Q: What does r2SCAN give for h-zirconium ruthenium phosphide?
A: The average interband ε₂ between 800 and 2500 nm is 30.

Q: What does r2SCAN give for Y₂CrZnAs₂O₂ (P-4m2)?
A: The hyperbolic bandwidth is 0.00 eV and the average interband ε₂ between 800 and 2500 nm is 6.4.